Simulation summary

When InSrTlTe₃ (space group Cmcm, #63) is calculated with r2SCAN+rVV10, the EFG tensor eigenvalue Vzz for In is -9.34 ×10²¹ V/m², the asymmetry parameter of the electric field gradient at In is 0.56, the abs(CQ) for In is 174 MHz and the highest NQR transition frequency for In is 28.3 MHz. We ran r²SCAN on Fe₂Zr₄Hf₃ (space group P-1, #2) and found that its EFG tensor eigenvalue Vzz for Fe is 3.94 ×10²¹ V/m² and its asymmetry parameter of the electric field gradient at Fe is 0.86. We ran r²SCAN on BiCuSCl2 (space group Cmcm) and found that its EFG tensor eigenvalue Vzz for Bi is 40.4 ×10²¹ V/m², its asymmetry parameter of the electric field gradient at Bi is 0.29, its abs(CQ) for Bi is 412 MHz, its highest NQR transition frequency for Bi is 68.2 MHz, its EFG tensor eigenvalue Vzz for Cu is -6.65 ×10²¹ V/m² and its asymmetry parameter of the electric field gradient at Cu is 0.01. When Ag3Au3Al2 (space group P-62m) is calculated with r²SCAN, the EFG tensor eigenvalue Vzz for Ag is -3.76 ×10²¹ V/m², the asymmetry parameter of the electric field gradient at Ag is 0.63, the EFG tensor eigenvalue Vzz for Al is -0.14 ×10²¹ V/m², the asymmetry parameter of the electric field gradient at Al is 0.00, the abs(CQ) for Al is 0.492 MHz and the highest NQR transition frequency for Al is 0.148 MHz. We ran r²SCAN on CuBa₂Ge₃ (space group Fmmm, #69) and found that its EFG tensor eigenvalue Vzz for Cu is 5.87 ×10²¹ V/m², its asymmetry parameter of the electric field gradient at Cu is 0.02, its abs(CQ) for Cu is 31.2 MHz and its highest NQR transition frequency for Cu is 15.6 MHz. We ran r2SCAN+rVV10 on SnInBa₂Te₅ (space group Cmc2₁, #36) and found that its EFG tensor eigenvalue Vzz for In is 6.21 ×10²¹ V/m², its asymmetry parameter of the electric field gradient at In is 0.55, its abs(CQ) for In is 116 MHz, its highest NQR transition frequency for In is 18.8 MHz, its EFG tensor eigenvalue Vzz for Sn is -6.33 ×10²¹ V/m² and its asymmetry parameter of the electric field gradient at Sn is 0.15. We ran r2SCAN+rVV10 on PH₄Br (space group P4/nmm, #129) and found that its EFG tensor eigenvalue Vzz for Br is 0.66 ×10²¹ V/m², its asymmetry parameter of the electric field gradient at Br is 0.00, its abs(CQ) for Br is 4.96 MHz and its highest NQR transition frequency for Br is 2.48 MHz. When B33 HfNi (space group Cmcm) is calculated with r²SCAN, the EFG tensor eigenvalue Vzz for Hf is -4.43 ×10²¹ V/m², the asymmetry parameter of the electric field gradient at Hf is 0.71, the abs(CQ) for Hf is 361 MHz, the highest NQR transition frequency for Hf is 73.2 MHz, the EFG tensor eigenvalue Vzz for Ni is 5.16 ×10²¹ V/m² and the asymmetry parameter of the electric field gradient at Ni is 0.41.